First-principles data

monoclinic silicon diphosphate (SiP2O7) by r²SCAN -> isochoric heat capacity CV at T = 50 K 10 J/(mol K), isochoric heat capacity CV at T = 100 K 39 J/(mol K), isochoric heat capacity CV at T = 200 K 100 J/(mol K), isochoric heat capacity CV at T = 298 K 143 J/(mol K), isochoric heat capacity CV at T = 600 K 206 J/(mol K), isochoric heat capacity CV at T = 1000 K 231 J/(mol K)
amorphous Ga42Ge30W20In8 oxide by r2SCAN+rVV10 (remark: a learned potential made the glass) -> vibrational entropy S_vib at 300 K 2.45 k_B per atom, zero-point vibrational energy (ZPVE) 74.1 meV atom⁻¹
Ir2VZn2 (Cmmm, #65) by r²SCAN -> energy above the convex hull 65 meV atom⁻¹, cohesive energy 4.74 eV atom⁻¹, electronic density of states at the Fermi level N(EF) 0.51 per eV per atom, band value of the electronic specific heat coefficient 6.00 mJ/(mol K²), D_calc 13.07 g cm⁻³, E_form (SOC) -0.355 eV atom⁻¹
HfZrCO (P4/mmm) by r²SCAN -> lowest optical phonon frequency at Γ (imaginary shown as negative) 160.7 1/cm, isotropically averaged linear thermal expansion coefficient (TEC) at 300 K 8.922 10⁻⁶/K, linear thermal expansion coefficient perpendicular to the c axis at 300 K 10.56 10⁻⁶/K, linear thermal expansivity along c at 300 K 5.637 10⁻⁶/K, overall Grueneisen parameter (T = 300 K) 2.298, heat capacity at 300 K under constant pressure 83.96 J/(mol K)
Si3Ta4W (I4/mcm, #140) by r2SCAN, harmonic, at constant volume -> constant-volume heat capacity at 298 K (r2SCAN, harmonic approximation) 176.8 J/(mol K)
CoGeMg (P4/nmm, #129), +0.75% biaxial strain in the (001) plane by PBEsol+DMFT -> Sommerfeld coefficient γ 6.225 mJ/(mol K²)
Ca3Ga4 (Immm, #71) by r2SCAN, harmonic -> ω_upper/ω_lower of the lowest phonon gap (r2SCAN, 1 if none) 1, zero-point energy EZP from r2SCAN phonons 25.5 meV atom⁻¹, vibrational contribution to the entropy at 298 K using the r²SCAN functional 262.5 J/(mol K)
Ga2B4N3P3 (C222) by PET-OMAD-S (machine-learned potential) -> lowest optical phonon frequency at Γ (imaginary shown as negative) 131.4 1/cm, isotropically averaged linear thermal expansion coefficient (TEC) at 300 K 5.098 10⁻⁶/K, overall Grueneisen parameter (T = 300 K) 1.099, heat capacity at 300 K under constant pressure 192.2 J/(mol K), entropy at 298.15 K 155.8 J/(mol K)
ilmenite-type MgMnO3 by r2SCAN+U, quasi-harmonic to first order, at constant pressure, with the electrons' part, if any -> heat capacity at constant pressure at 300 K (r2SCAN+U) 89.0 J/(mol K)
Nb4Pt2Rh3 (C2/m, #12) by r²SCAN -> energy above the convex hull 67 meV atom⁻¹, cohesive energy 6.48 eV atom⁻¹, electronic density of states at the Fermi level N(EF) 0.82 per eV per atom, band value of the electronic specific heat coefficient 17.46 mJ/(mol K²), D_calc 12.57 g cm⁻³, E_form (SOC) -0.546 eV atom⁻¹
anatase titanium(IV) oxide (TiO2) (I4_1/amd, #141) by PBEsol -> isotropically averaged linear thermal expansion coefficient (TEC) at 300 K 4.707 10⁻⁶/K, overall Grueneisen parameter (T = 300 K) 0.930, heat capacity at 300 K under constant pressure 56.19 J/(mol K), entropy at 298.15 K 51.72 J/(mol K) [measured: linear thermal expansion coefficient 10.2 10⁻⁶/K (anatase, polycrystal), heat capacity 55.3 J/(mol K) (anatase, 298.15 K), standard entropy 49.92 J/(mol K) (anatase, 298 K); TiO2 (rutile, P42/mnm): Grüneisen parameter 1.657 (298 K, thermal, from Hill average bulk modulus, resonance)]
AlBi2Y5 (Pnma, #62) by r2SCAN+rVV10 -> energy above the convex hull 1 meV atom⁻¹, cohesive energy 4.55 eV atom⁻¹, electronic density of states at the Fermi level N(EF) 0.47 per eV per atom, band value of the electronic specific heat coefficient 8.96 mJ/(mol K²), D_calc 6.44 g cm⁻³, E_form (SOC) -0.710 eV atom⁻¹
MgTiAuZn (F-43m), on the lattice of MgZrAuZn by PBEsol+DMFT -> Sommerfeld coefficient γ 7.612 mJ/(mol K²)
CrPaS6Sr2 (P2_1/c, #14) by r²SCAN -> isochoric heat capacity CV at T = 50 K 66 J/(mol K), isochoric heat capacity CV at T = 100 K 146 J/(mol K), isochoric heat capacity CV at T = 200 K 211 J/(mol K), isochoric heat capacity CV at T = 298 K 230 J/(mol K), isochoric heat capacity CV at T = 600 K 244 J/(mol K), isochoric heat capacity CV at T = 1000 K 248 J/(mol K)
PtTa (P4/mmm, #123) by PET-OMAD-S (machine-learned potential) -> entropy at 298.15 K 76.66 J/(mol K)
Nb14SnTa (P4/mmm, #123) by r²SCAN -> energy above the convex hull 35 meV atom⁻¹, cohesive energy 6.37 eV atom⁻¹, electronic density of states at the Fermi level N(EF) 1.14 per eV per atom, band value of the electronic specific heat coefficient 43.2 mJ/(mol K²), D_calc 9.09 g cm⁻³, E_form (SOC) -0.041 eV atom⁻¹
BaCo2P4 (I4/mmm, #139) by r²SCAN -> energy above the convex hull 69 meV atom⁻¹, cohesive energy 4.26 eV atom⁻¹, electronic density of states at the Fermi level N(EF) 0.47 per eV per atom, band value of the electronic specific heat coefficient 7.70 mJ/(mol K²), D_calc 5.22 g cm⁻³
Al4GaSc5 (P4/mmm, #123) by r²SCAN -> energy above the convex hull 26 meV atom⁻¹, cohesive energy 4.24 eV atom⁻¹, electronic density of states at the Fermi level N(EF) 0.40 per eV per atom, band value of the electronic specific heat coefficient 9.4 mJ/(mol K²), D_calc 3.51 g cm⁻³
TaTi3 (I4/mmm, #139), on the lattice of TaAl3 by PBEsol+DMFT -> Sommerfeld coefficient γ 16.820 mJ/(mol K²)
HfTiRhAu3 (P4mm), 1 + 1 superlattice by PBEsol+DMFT -> Sommerfeld coefficient γ 12.360 mJ/(mol K²)
Mn2CoIr (I-4m2) by r²SCAN -> energy above the convex hull 79 meV atom⁻¹, cohesive energy 4.83 eV atom⁻¹, electronic density of states at the Fermi level N(EF) 0.65 per eV per atom, band value of the electronic specific heat coefficient 6.12 mJ/(mol K²), D_calc 11.46 g cm⁻³, E_form (SOC) -0.251 eV atom⁻¹
OsPt4Ni3 (I4/mmm) by PBEsol+DMFT -> Sommerfeld coefficient γ 41.368 mJ/(mol K²)
SrMnZnP (P4/nmm) by r2SCAN+rVV10 -> energy above the convex hull 141 meV atom⁻¹, cohesive energy 3.30 eV atom⁻¹, electronic density of states at the Fermi level N(EF) 0.44 per eV per atom, band value of the electronic specific heat coefficient 4.16 mJ/(mol K²), D_calc 4.55 g cm⁻³
BaGa2MgZn (I-4m2, #119) by r²SCAN -> energy above the convex hull 31 meV atom⁻¹, cohesive energy 2.55 eV atom⁻¹, electronic density of states at the Fermi level N(EF) 0.39 per eV per atom, band value of the electronic specific heat coefficient 4.65 mJ/(mol K²), D_calc 5.14 g cm⁻³